Formula	Symmetry	Case	Functional	Remark	Result
B2 Ba1 Se4	#9	N_Se, 4a (0.31, 0.05, 0.79)	r²SCAN+rVV10 with HSE06 band edges	further charges may be stable	ZPL (e⁻ capture at q = 0) 1.98 eV; Franck–Condon shift for electron capture at charge 0 0.61 eV; ⟨ħω⟩ (e⁻ capture, initial q = 0) 57 meV; classical electron capture barrier for charge state 0 0.76 eV; photoluminescence peak energy for radiative recombination of a conduction-band electron with the defect in charge state 0 1.36 eV; free-to-bound emission linewidth at 300 K (electron capture in charge state 0) 0.49 eV
N2 O1 Zr2	#1	V_Zr, 1a (0.79, 0.32, 0.04)	r²SCAN with HSE06 band edges	further charges may be stable	ZPL (e⁻ capture at q = +2) 1.33 eV; Franck–Condon shift for electron capture at charge +2 1.12 eV
1T-PtS2	P-3m1	Cl on S's site	r²SCAN+rVV10 with HSE06 band edges	-	zero-phonon transition energy for hole capture by the q = 0 defect 0.77 eV; Franck–Condon shift for hole capture at charge 0 0.19 eV; mean energy of the phonons coupled to hole capture by a centre of charge 0 28 meV; Huang–Rhys factor (lower bound) for hole capture in the 0 charge state 6.6; classical barrier for nonradiative hole capture in charge state 0 0.45 eV; luminescence band maximum for radiative capture of a hole by the defect with charge 0 0.58 eV
CdSiP₂ chalcopyrite	-	O_P	r²SCAN with HSE06 band edges	further charges may be stable	zero-phonon transition energy for hole capture by the q = -1 defect 1.58 eV; Franck–Condon shift for hole capture at charge -1 0.35 eV; mean energy of the phonons coupled to hole capture by a centre of charge -1 26 meV; Huang–Rhys factor (lower bound) for hole capture in the -1 charge state 13.6; classical barrier for nonradiative hole capture in charge state -1 1.09 eV; luminescence band maximum for radiative capture of a hole by the defect with charge -1 1.23 eV